r2SCAN+rVV10 shifted to the HSE06 gap predicts that C₁₁H₁₈O₃ (space group P2₁) has a refractive index at long wavelengths of 1.60, an electronic permittivity of 2.56, a refractive index at 589 nm of 1.61, a birefringence at long wavelengths of 0.111, a birefringence at 589 nm of 0.122 and a Abbe number of 56.
r2SCAN predicts that ZrMn₄B₂ (space group Cmmm) has a volume of 11.6 Å³/atom.
MACE-MPA-0 (machine-learned potential) predicts that PtZn₇Cd (space group Fmm2) has a lowest optical phonon at the zone centre (negative if imaginary) of 57.44 cm⁻¹.
r2SCAN+rVV10 gives CsErSiS₄ (space group P2₁2₁2₁) (at 600 kelvin) a lattice thermal conductivity (a) of 0.59 W/(m K), a lattice thermal conductivity (b) of 0.80 W/(m K) and a lattice thermal conductivity (c) of 0.31 W/(m K).
r2SCAN+rVV10 gives Sr2Ag4BiSb3 (space group P-4m2) a wavelength (dip in reflectance) of 680 nm and a reflectance (dip in reflectance) of 33 %.
r2SCAN+U predicts that Zn₃MnO₄ (space group Pmn2₁) has a formation energy of -1.76 eV/atom.
r2SCAN+U gives BiCrO₄F (space group P2₁/c) a bulk modulus of 64 GPa.
r2SCAN predicts that a (201)-oriented surface of Er₂MgGa₂ (space group P4/mbm) has a surface energy of 1.19 J/m2.
optB88-vdW gives substitutional Sb on the Bi site in Ba₃BiO (space group R-3m) (1 in every 7 substituted) a density of states within about 0.4 eV of the Fermi level of 0.497 states/eV per atom.
r2SCAN + spin-orbit coupling gives n-type carriers in Li₄As₂O₇ (space group P-1) a highest power factor over relaxation time (300 K) of 3.2 ×10¹⁰ W/(m K² s), a highest power factor over relaxation time (600 K) of 8.9 ×10¹⁰ W/(m K² s) and a highest power factor over relaxation time (900 K) of 16 ×10¹⁰ W/(m K² s).
r2SCAN-L gives Mg₄NiPdAl₂ (space group P-3m1) (2/2 SL) (remark: doubtful: it includes the strain energy of another functional's geometry) a formation energy of -0.36 eV/atom.
MACE-MPA-0 (machine-learned potential) predicts that Hf₄ZnC₂S (space group P-6m2) has a formation energy of -1.00 eV/atom.
r2SCAN predicts that Mg on Ga's site next to O on N's site in wurtzite GaN (space group P63mc) has a binding energy (positive if they attract) (Mg_Ga(-1) + O_N(+1) → Mg_Ga–O_N(0)) of 0.95 eV.
PBEsol+D3(BJ) gives BiSeBr (space group P2₁/m) (under +1.12% shear between [010] and [100]) an energy relative to the unstrained cell of 0.104 meV/atom and a shear stress of 0.120 GPa.
r2SCAN+U gives MgMnAu₂O₆ (space group C2/c) a quadrupole coupling size (Mn) of 28.6 MHz and a highest NQR line (Mn) of 7.90 MHz.
r2SCAN shifted to the HSE06 gap predicts that La₃CoWO₆S₃ (space group P6₃/m) has a refractive index at 589 nm (across c) of 3.58 and a refractive index at 589 nm (along c) of 3.20.
r2SCAN predicts that AcRhRuO₆ (space group P312) has a resistivity times mean free path along worst axis of 349 ×10⁻¹⁶ Ω m² and a spin polarisation of current of 100 %.
r2SCAN with HSE06 band edges predicts that substitutional Mg on the Al site in ordered Ga₀.₂₅Al₀.₇₅N (space group P-43m) (under the most favorable growth conditions for the defect) (remark: further charges may be stable) has a formation energy with Fermi level at valence band top (charge 0) of 2.20 eV and a formation energy with Fermi level at valence band top (charge -1) of 3.32 eV.
r2SCAN predicts that La₂MnAlS₆ (space group P2₁/c) has a distance to the next valence band of its spin of 0.07 eV.
HSE06 gives substitutional W on the Ti site in tetragonal BaTiO₃ (space group P4mm) (remark: further charges may be stable; By its imaginary polar vibration the perfect crystal would distort at 0 K, and these numbers are for the undistorted form) an emission width at 300 K (hole capture at charge +1) of 0.65 eV.
r2SCAN+rVV10 gives an orthorhombic AgCuS(010)/tetragonal AgInS₂(110) junction a work of separation of 0.65 J/m², a shortest distance across of 2.25 Å and an interface dipole of 0.27 eV.
r2SCAN+rVV10 predicts that Rb₂UNpSe₆ (space group Fm-3m) has an electron density of states mass of 12 m_e, an effective density of conduction states at 300 K of 9.8e+20 per cm³, a distance to the next conduction band of its spin of 0.00 eV, a distance to the conduction bottom of the other spin of 0.20 eV, a hole mass of 1.1 m_e and a hole density of states mass of 2.8 m_e.
r2SCAN+U gives CaMnF₆ (space group R-3) (at 300 kelvin) a frequency below which heat is carried in 100 nm grains (50%) of 45 cm-1 and a frequency below which heat is carried in 100 nm grains (90%) of 305 cm-1.
r2SCAN+rVV10 predicts that ordered Ba₀.₅Sr₀.₅Te₀.₅Se₀.₅ (space group R3m) has an energy above hull of 39 meV/atom, a cohesive energy of 4.56 eV/atom, a density of 4.91 g/cm³ and a formation energy with spin-orbit coupling of -2.207 eV/atom.